r2SCAN+rVV10 predicts that SrSn2S3 (P21/c) has an E_above_hull of 52 meV/atom, a cohesive energy Ec of 4.15 eV per atom, a volumetric mass density of 4.51 g/cc and a ΔHf (incl. SOC) of -1.123 eV per atom.
r2SCAN predicts that SrZnPoO (P6₃mc) has an E_above_hull of 26 meV/atom, a cohesive energy Ec of 3.75 eV per atom, a volumetric mass density of 6.36 g/cc and a ΔHf (incl. SOC) of -1.622 eV per atom.
r2SCAN gives TiSn9O20 (C2/m) an E_above_hull of 11 meV/atom, a cohesive energy Ec of 5.03 eV per atom, a volumetric mass density of 6.67 g/cc and a ΔHf (incl. SOC) of -1.996 eV per atom.
r2SCAN+U predicts that Mn₂Ge₃O₈ (C2/m) has an E_above_hull of 4 meV/atom and a volumetric mass density of 5.43 g/cc.
r2SCAN+rVV10 predicts that Na₃Y₂TiTe₆ (C2/m) has an E_above_hull of 22 meV/atom, a cohesive energy Ec of 4.02 eV per atom, a volumetric mass density of 4.93 g/cc and a ΔHf (incl. SOC) of -1.348 eV per atom.
r2SCAN gives Ca4PdO6 (R-3c) an E_above_hull of 0.0 meV/atom, a cohesive energy Ec of 5.22 eV per atom and a volumetric mass density of 4.33 g/cc.
r2SCAN+rVV10 predicts that Rb₂TlInCl₆ (P2₁/c) has an E_above_hull of 23 meV/atom, a cohesive energy Ec of 3.24 eV per atom, a volumetric mass density of 3.77 g/cc and a ΔHf (incl. SOC) of -1.769 eV per atom.
r2SCAN+rVV10 predicts that C₁₄H₁₀N₂Se (C2/c) has an E_above_hull of 239 meV/atom, a cohesive energy Ec of 5.24 eV per atom and a volumetric mass density of 1.77 g/cc.